First-principles data

| formula | symmetry | theory | result |
|---|---|---|---|
| Nb₄Zn₂C | No. 227 | DFT-r2SCAN | modulus of rigidity 90.0 GPa; modulus of elasticity in tension 235 GPa; Poisson ratio 0.30; ρ 8.17 g/cm³; B 198 GPa; A^U 0.16 |
| Li₃La₈CuNb₄O₂₄ | No. 2 | DFT-r2SCAN | modulus of rigidity 49 GPa; modulus of elasticity in tension 129 GPa |
| layered double perovskite La₂CuSnO₆ | - | DFT-r2SCAN | modulus of rigidity 63.6 GPa; modulus of elasticity in tension 167 GPa; Poisson ratio 0.31; ρ 7.07 g/cm³; B 147 GPa; A^U 0.36 |
| Li₂MnTe₂ | No. 164 | DFT-r2SCAN | modulus of rigidity 18 GPa; modulus of elasticity in tension 48 GPa |
| NiV₃(PO₄)₄ | No. 6 | r2SCAN+U | modulus of rigidity 54.6 GPa; modulus of elasticity in tension 129 GPa; Poisson ratio 0.18; ρ 3.63 g/cm³; B 67.8 GPa; A^U 0.42 |
| TiMoC₂ | No. 166 | DFT-r2SCAN | modulus of rigidity 219 GPa; modulus of elasticity in tension 531 GPa |
| LiNbO3-type LiUO₃ | - | r2SCAN+U | modulus of rigidity 59.6 GPa; modulus of elasticity in tension 147 GPa; Poisson ratio 0.23; ρ 7.60 g/cm³; B 91.9 GPa; A^U 0.53 |
| TmNi4B | P6/mmm | DFT-r2SCAN | modulus of rigidity 86.7 GPa; modulus of elasticity in tension 224 GPa; Poisson ratio 0.29; ρ 9.66 g/cm³; B 181 GPa; A^U 0.06 |
| Hf₃ZnO | No. 63 | DFT-r2SCAN | modulus of rigidity 89.1 GPa; modulus of elasticity in tension 226 GPa; Poisson ratio 0.27; ρ 12.7 g/cm³; B 161 GPa; A^U 0.50 |
| PtZn₂Ge | No. 194 | DFT-r2SCAN | modulus of rigidity 28.2 GPa; modulus of elasticity in tension 78.8 GPa; Poisson ratio 0.40; ρ 10.4 g/cm³; B 130 GPa; A^U 4.1 |
| La₂Ni₄Ga₅ | No. 69 | DFT-r2SCAN | modulus of rigidity 50.5 GPa; modulus of elasticity in tension 131 GPa; Poisson ratio 0.29; ρ 7.58 g/cm³; B 105 GPa; A^U 0.33 |
| WRuPd | No. 63 | DFT-r2SCAN | modulus of rigidity 93.4 GPa; modulus of elasticity in tension 252 GPa; Poisson ratio 0.35; ρ 14.8 g/cm³; B 280 GPa; A^U 0.62 |
| ZnSiCO | No. 160 | DFT-r2SCAN | modulus of rigidity 111 GPa; modulus of elasticity in tension 279 GPa |
| MoGaAl | No. 1 | DFT-r2SCAN | modulus of rigidity 82.6 GPa; modulus of elasticity in tension 211 GPa; Poisson ratio 0.27; ρ 7.05 g/cm³; B 153 GPa; A^U 0.77 |
| Ba₃Au₂Al₂O₅ | No. 199 | DFT-r2SCAN | modulus of rigidity 36 GPa; modulus of elasticity in tension 93 GPa |
| CsNdTe₄ | No. 125 | r2SCAN+rVV10 | modulus of rigidity 17 GPa; modulus of elasticity in tension 43 GPa |
| HfZrO₄ | No. 14 | DFT-r2SCAN | modulus of rigidity 104 GPa; modulus of elasticity in tension 269 GPa; Poisson ratio 0.30; ρ 7.27 g/cm³; B 216 GPa; A^U 1.7 |
| Zn4B6O13 | I-43m | r2SCAN+rVV10 | modulus of rigidity 94 GPa; modulus of elasticity in tension 244 GPa |
| SrPbMnS₄ | No. 43 | r2SCAN+U | modulus of rigidity 18 GPa; modulus of elasticity in tension 46 GPa |
| HfZrCoAs | P21/m | DFT-r2SCAN | modulus of rigidity 85 GPa; modulus of elasticity in tension 213 GPa |
| ScZrN2 | R-3m | DFT-r2SCAN | modulus of rigidity 174 GPa; modulus of elasticity in tension 419 GPa; Poisson ratio 0.20; ρ 5.82 g/cm³; B 237 GPa; A^U 0.02 |
| C₁₄H₁₄AgClN₄O₆ | No. 15 | r2SCAN+rVV10 | modulus of rigidity 13.0 GPa; modulus of elasticity in tension 33.1 GPa; Poisson ratio 0.27; ρ 2.10 g/cm³; B 18.4 GPa; A^U 3.4 |
| Sc₅AgAu₄ | No. 123 | DFT-r2SCAN | modulus of rigidity 40.8 GPa; modulus of elasticity in tension 109 GPa; Poisson ratio 0.33; ρ 9.55 g/cm³; B 110 GPa; A^U 0.55 |
| La₄MgGa | No. 6 | DFT-r2SCAN | modulus of rigidity 16.5 GPa; modulus of elasticity in tension 42.9 GPa; Poisson ratio 0.30; ρ 5.93 g/cm³; B 34.6 GPa; A^U 0.67 |